First-principles data

Formula  Symmetry  Method  Width of the hyperbolic frequency range [eV]  Mean imaginary part of the interband dielectric function from 800 to 2500 nm
V3NiRu4  I4/mmm  r2SCAN meta-GGA  0.00  64